Computed values

We ran r2SCAN meta-GGA on monoclinic CuAlSeS (Cc, monoclinic) and found that its piezoelectric stress coefficient e33 maximized over crystal orientation is 0.19 C m⁻², its maximum longitudinal piezoelectric strain constant is 1.8 pC/N, its largest shear component of the piezoelectric strain tensor is 2.6 pC/N, its magnitude of dh is 0.7 pC/N, its maximum longitudinal piezoelectric voltage coefficient g33* is 24.1 mV m/N and its maximum k_t² is 0.3 %.